BEEF-vdW predicts that MnFe₂Pt (space group R3̄m, rhombohedral) (on the lattice of MnFe2Ni) has a magnetization M of 2.1 μB per atom. r2SCAN+rVV10 gives Cu₂MnSiTe₄ (space group I4̄2m, tetragonal) a magnetization M of 0.0 μB per atom. r2SCAN+rVV10 gives wolframite-type nickel molybdate (space group P2/c, monoclinic) (remark: not the ground state) a magnetization M of 0.3 μB per atom. DFT-HSE06 predicts that fluorite-type radium fluoride has a magnetization M of 0.0 μB per atom.